DFT results

crystal, space group, functional, result
4H hexagonal metallic silver, -, PBEsol, volume of the unit cell 66.92 Å³; number of atoms in the cell 4
ScLaSe2, R-3m, r2SCAN, volume of the conventional unit cell (hexagonal axes) 289.8 Å³; number of formula units Z 3; volume per atom 24.15 Å³
HfZr2S6, P-3m1, r2SCAN, volume of the unit cell (Z = 1) 175.1 Å³; volume per atom 19.46 Å³
Fe2LaSi2, I4/mmm, PBEsol, cell volume V 157.2 Å³; number of formula units Z 2